Computed values

compound	symmetry	method	result
Ca3NiN	Cmcm	r2SCAN	majority-minus-minority spin polarisation of the current 0.00 %; minimum plasma frequency over all directions 2.27 eV; free-carrier plasma frequency along the direction where it is highest 4.63 eV; ρλ product 22.7 10⁻¹⁶ Ω m²; resistivity–mean free path product along the most favorable axis 11.9 10⁻¹⁶ Ω m²; resistivity times electron mean free path along the axis where the product is largest 45.1 10⁻¹⁶ Ω m²
MgCu3H	Pm-3m	r2SCAN	majority-minus-minority spin polarisation of the current 0.00 %; minimum plasma frequency over all directions 7.88 eV; free-carrier plasma frequency along the direction where it is highest 7.88 eV; ρλ product 8.8 10⁻¹⁶ Ω m²; resistivity–mean free path product along the most favorable axis 8.8 10⁻¹⁶ Ω m²; resistivity times electron mean free path along the axis where the product is largest 8.8 10⁻¹⁶ Ω m²
tetragonal Na4Au3Ga	I4/mcm, tetragonal	r2SCAN	majority-minus-minority spin polarisation of the current 0.00 %; minimum plasma frequency over all directions 2.56 eV; free-carrier plasma frequency along the direction where it is highest 4.48 eV; ρλ product 30.4 10⁻¹⁶ Ω m²; resistivity–mean free path product along the most favorable axis 19.0 10⁻¹⁶ Ω m²; resistivity times electron mean free path along the axis where the product is largest 43.2 10⁻¹⁶ Ω m²
trigonal Pb5BiTe6	P-3m1, trigonal	r2SCAN	majority-minus-minority spin polarisation of the current 0.00 %; minimum plasma frequency over all directions 1.67 eV; free-carrier plasma frequency along the direction where it is highest 2.73 eV; ρλ product 39.7 10⁻¹⁶ Ω m²; resistivity–mean free path product along the most favorable axis 31.9 10⁻¹⁶ Ω m²; resistivity times electron mean free path along the axis where the product is largest 77.5 10⁻¹⁶ Ω m²
orthorhombic Y2InSn3	Amm2, orthorhombic	r2SCAN	majority-minus-minority spin polarisation of the current 0.00 %; minimum plasma frequency over all directions 4.08 eV; free-carrier plasma frequency along the direction where it is highest 5.37 eV; ρλ product 16.5 10⁻¹⁶ Ω m²; resistivity–mean free path product along the most favorable axis 12.4 10⁻¹⁶ Ω m²; resistivity times electron mean free path along the axis where the product is largest 20.6 10⁻¹⁶ Ω m²
Zn2SiAs3	Imm2	r2SCAN	majority-minus-minority spin polarisation of the current 0.00 %; minimum plasma frequency over all directions 0.91 eV; free-carrier plasma frequency along the direction where it is highest 5.59 eV; ρλ product 32.1 10⁻¹⁶ Ω m²; resistivity–mean free path product along the most favorable axis 11.9 10⁻¹⁶ Ω m²; resistivity times electron mean free path along the axis where the product is largest 269.1 10⁻¹⁶ Ω m²
monoclinic K5Sb2P2	C2/m, monoclinic	r2SCAN	majority-minus-minority spin polarisation of the current 0.00 %; minimum plasma frequency over all directions 0.34 eV; free-carrier plasma frequency along the direction where it is highest 1.91 eV; ρλ product 105.0 10⁻¹⁶ Ω m²; resistivity–mean free path product along the most favorable axis 40.0 10⁻¹⁶ Ω m²; root mean square Fermi velocity 2.94 10⁵ m/s
tetragonal Ta2VB2	P4/mbm, tetragonal	r2SCAN	majority-minus-minority spin polarisation of the current 0.00 %; minimum plasma frequency over all directions 4.03 eV; free-carrier plasma frequency along the direction where it is highest 4.69 eV; ρλ product 15.2 10⁻¹⁶ Ω m²; resistivity–mean free path product along the most favorable axis 12.9 10⁻¹⁶ Ω m²; resistivity times electron mean free path along the axis where the product is largest 16.6 10⁻¹⁶ Ω m²